DFT results

We ran Meep, on r2SCAN+rVV10 with the gap of HSE06 on K2Si2S5 (C2/c) and found that its wire grid's extinction ratio at 193 nm is 34.2 dB and its wire grid's transmittance at 193 nm is 26 %.
We ran Meep, on r2SCAN with the gap of HSE06 on orthorhombic LiGaS₂ and found that its wire grid's extinction ratio at 193 nm is 40.7 dB and its wire grid's transmittance at 193 nm is 19 %.